First-principles data

type-IV clathrate Si (P6/mmm, No. 191) (temp. 600 K) was studied in r2SCAN, where its upper cut-off frequency enclosing 50% of the integrated spectral thermal conductivity κ(ω) for 100 nm grains equals 102 cm^-1 and its upper cut-off frequency enclosing 90% of the integrated spectral thermal conductivity κ(ω) for 100 nm grains equals 223 cm^-1.
Within r2SCAN, AgPS2 (R-3, No. 148) (temp. 300 K) is found to have an upper cut-off frequency enclosing 50% of the integrated spectral thermal conductivity κ(ω) for 100 nm grains of 25 cm^-1 and an upper cut-off frequency enclosing 90% of the integrated spectral thermal conductivity κ(ω) for 100 nm grains of 40 cm^-1.
LaInPO (R-3m, No. 166) (temp. 600 K) was studied in r2SCAN, where its upper cut-off frequency enclosing 50% of the integrated spectral thermal conductivity κ(ω) for 100 nm grains equals 65 cm^-1 and its upper cut-off frequency enclosing 90% of the integrated spectral thermal conductivity κ(ω) for 100 nm grains equals 124 cm^-1.
tetragonal BiOCl (temp. 600 K) was studied in r2SCAN+rVV10, where its upper cut-off frequency enclosing 50% of the integrated spectral thermal conductivity κ(ω) for 100 nm grains equals 68 cm^-1 and its upper cut-off frequency enclosing 90% of the integrated spectral thermal conductivity κ(ω) for 100 nm grains equals 366 cm^-1.
BiMn3(BO3)4 (C2, No. 5) (temp. 600 K) was studied in r2SCAN+U, where its upper cut-off frequency enclosing 50% of the integrated spectral thermal conductivity κ(ω) for 100 nm grains equals 96 cm^-1 and its upper cut-off frequency enclosing 90% of the integrated spectral thermal conductivity κ(ω) for 100 nm grains equals 415 cm^-1.
Within r2SCAN, La3NS3 (Pnma, No. 62) (temp. 300 K) is found to have an upper cut-off frequency enclosing 50% of the integrated spectral thermal conductivity κ(ω) for 100 nm grains of 59 cm^-1 and an upper cut-off frequency enclosing 90% of the integrated spectral thermal conductivity κ(ω) for 100 nm grains of 151 cm^-1.
Ag2In2GeO6 (C2/m, No. 12) (temp. 300 K) was studied in r2SCAN, where its upper cut-off frequency enclosing 50% of the integrated spectral thermal conductivity κ(ω) for 100 nm grains equals 106 cm^-1 and its upper cut-off frequency enclosing 90% of the integrated spectral thermal conductivity κ(ω) for 100 nm grains equals 209 cm^-1.
Within r2SCAN+rVV10, AgGaSnS4 (I-4, No. 82) (temp. 300 K) is found to have an upper cut-off frequency enclosing 50% of the integrated spectral thermal conductivity κ(ω) for 100 nm grains of 39 cm^-1 and an upper cut-off frequency enclosing 90% of the integrated spectral thermal conductivity κ(ω) for 100 nm grains of 86 cm^-1.
Within r2SCAN, alpha-Hf2O(PO4)2 (temp. 300 K) is found to have an upper cut-off frequency enclosing 50% of the integrated spectral thermal conductivity κ(ω) for 100 nm grains of 72 cm^-1 and an upper cut-off frequency enclosing 90% of the integrated spectral thermal conductivity κ(ω) for 100 nm grains of 176 cm^-1.
YCu2ScTe4 (P2/m, No. 10) (temp. 300 K) was studied in r2SCAN+rVV10, where its upper cut-off frequency enclosing 50% of the integrated spectral thermal conductivity κ(ω) for 100 nm grains equals 41 cm^-1 and its upper cut-off frequency enclosing 90% of the integrated spectral thermal conductivity κ(ω) for 100 nm grains equals 115 cm^-1.
Within r2SCAN+U, BaMn2O(PO4)2 (C2, No. 5) (temp. 600 K) is found to have an upper cut-off frequency enclosing 50% of the integrated spectral thermal conductivity κ(ω) for 100 nm grains of 61 cm^-1 and an upper cut-off frequency enclosing 90% of the integrated spectral thermal conductivity κ(ω) for 100 nm grains of 198 cm^-1.
Within r2SCAN+U, Mo(PO4)F (C2/m, No. 12) (temp. 600 K) is found to have an upper cut-off frequency enclosing 50% of the integrated spectral thermal conductivity κ(ω) for 100 nm grains of 84 cm^-1 and an upper cut-off frequency enclosing 90% of the integrated spectral thermal conductivity κ(ω) for 100 nm grains of 343 cm^-1.
Within r2SCAN+rVV10, BaSe3 (P-421m) (at 300 K) is found to have an upper cut-off frequency enclosing 50% of the integrated spectral thermal conductivity κ(ω) for 100 nm grains of 43 cm^-1 and an upper cut-off frequency enclosing 90% of the integrated spectral thermal conductivity κ(ω) for 100 nm grains of 87 cm^-1.
LaBiO4 (P2_1/c, No. 14) (temp. 600 K) was studied in r2SCAN, where its upper cut-off frequency enclosing 50% of the integrated spectral thermal conductivity κ(ω) for 100 nm grains equals 57 cm^-1 and its upper cut-off frequency enclosing 90% of the integrated spectral thermal conductivity κ(ω) for 100 nm grains equals 192 cm^-1.
Within r2SCAN+U, Sr3LaMn2W2O12 (P1, No. 1) (temp. 600 K) is found to have an upper cut-off frequency enclosing 50% of the integrated spectral thermal conductivity κ(ω) for 100 nm grains of 56 cm^-1 and an upper cut-off frequency enclosing 90% of the integrated spectral thermal conductivity κ(ω) for 100 nm grains of 170 cm^-1.
CuZrNS (R-3m, No. 166) (temp. 300 K) was studied in r2SCAN, where its upper cut-off frequency enclosing 50% of the integrated spectral thermal conductivity κ(ω) for 100 nm grains equals 103 cm^-1 and its upper cut-off frequency enclosing 90% of the integrated spectral thermal conductivity κ(ω) for 100 nm grains equals 448 cm^-1.
Within r2SCAN, Cu2TiSe3 (C2/m, No. 12) (temp. 300 K) is found to have an upper cut-off frequency enclosing 50% of the integrated spectral thermal conductivity κ(ω) for 100 nm grains of 41 cm^-1 and an upper cut-off frequency enclosing 90% of the integrated spectral thermal conductivity κ(ω) for 100 nm grains of 115 cm^-1.
Within r2SCAN, Gd4B4O11F2 (C2/c, No. 15) (temp. 300 K) is found to have an upper cut-off frequency enclosing 50% of the integrated spectral thermal conductivity κ(ω) for 100 nm grains of 64 cm^-1 and an upper cut-off frequency enclosing 90% of the integrated spectral thermal conductivity κ(ω) for 100 nm grains of 338 cm^-1.
Sr2FeNbO6 (P2_1/c, No. 14) (temp. 300 K) was studied in r2SCAN+U, where its upper cut-off frequency enclosing 50% of the integrated spectral thermal conductivity κ(ω) for 100 nm grains equals 142 cm^-1 and its upper cut-off frequency enclosing 90% of the integrated spectral thermal conductivity κ(ω) for 100 nm grains equals 336 cm^-1.
Within r2SCAN+rVV10, BaAu2SiSe3S (P1, No. 1) (temp. 600 K) is found to have an upper cut-off frequency enclosing 50% of the integrated spectral thermal conductivity κ(ω) for 100 nm grains of 28 cm^-1 and an upper cut-off frequency enclosing 90% of the integrated spectral thermal conductivity κ(ω) for 100 nm grains of 72 cm^-1.
Rb6MgS4 (P6_3mc, No. 186) (temp. 300 K) was studied in r2SCAN+rVV10, where its upper cut-off frequency enclosing 50% of the integrated spectral thermal conductivity κ(ω) for 100 nm grains equals 28 cm^-1 and its upper cut-off frequency enclosing 90% of the integrated spectral thermal conductivity κ(ω) for 100 nm grains equals 57 cm^-1.
Ba2ScGaS5 (Cmc21) (at 300 K) was studied in r2SCAN+rVV10, where its upper cut-off frequency enclosing 50% of the integrated spectral thermal conductivity κ(ω) for 100 nm grains equals 59 cm^-1 and its upper cut-off frequency enclosing 90% of the integrated spectral thermal conductivity κ(ω) for 100 nm grains equals 173 cm^-1.
NiTiTeO6 (P-31c) (at 600 K) was studied in r2SCAN+U, where its upper cut-off frequency enclosing 50% of the integrated spectral thermal conductivity κ(ω) for 100 nm grains equals 87 cm^-1 and its upper cut-off frequency enclosing 90% of the integrated spectral thermal conductivity κ(ω) for 100 nm grains equals 281 cm^-1.
Within r2SCAN, CuZnPdO4 (Imma) (at 300 K) is found to have an upper cut-off frequency enclosing 50% of the integrated spectral thermal conductivity κ(ω) for 100 nm grains of 89 cm^-1 and an upper cut-off frequency enclosing 90% of the integrated spectral thermal conductivity κ(ω) for 100 nm grains of 258 cm^-1.